{"compound": "CaBe2Ge2-type YIr₂Si₂", "system": "193Ir Mössbauer effect", "method": "DFT (r2SCAN)", "average Mössbauer isomer shift (IS) referenced to iridium metal [mm/s]": 0.71}
{"compound": "SrY₂Ir₉", "space_group": "R-3m, #166", "system": "193Ir Mössbauer effect", "method": "DFT (r2SCAN)", "average Mössbauer isomer shift (IS) referenced to iridium metal [mm/s]": 0.91}
{"compound": "FeIr₆Ga₅", "space_group": "Immm, #71", "system": "193Ir Mössbauer effect", "method": "DFT (r2SCAN)", "average Mössbauer isomer shift (IS) referenced to iridium metal [mm/s]": -1.14}
{"compound": "ordered IrGe₀.₅Si₀.₅", "space_group": "Pmn2₁, #31", "system": "193Ir Mössbauer effect", "method": "DFT (r2SCAN)", "average Mössbauer isomer shift (IS) referenced to iridium metal [mm/s]": -0.50}
{"compound": "Y₂RhIr₄B₄", "space_group": "Fmmm, #69", "system": "193Ir Mössbauer effect", "method": "DFT (r2SCAN)", "average Mössbauer isomer shift (IS) referenced to iridium metal [mm/s]": 0.23}
{"compound": "Sr₂Ir₃PtSn₄", "space_group": "P-4m2, #115", "system": "193Ir Mössbauer effect", "method": "DFT (r2SCAN)", "average Mössbauer isomer shift (IS) referenced to iridium metal [mm/s]": 0.04}
{"compound": "Ti₄MnIr₅", "space_group": "P4/mmm, #123", "system": "193Ir Mössbauer effect", "method": "DFT (r2SCAN)", "average Mössbauer isomer shift (IS) referenced to iridium metal [mm/s]": 1.14}
{"compound": "Cr6RuIr5", "space_group": "Immm", "system": "193Ir Mössbauer spectrum", "method": "DFT (r2SCAN)", "average Mössbauer isomer shift (IS) referenced to iridium metal [mm/s]": 1.22}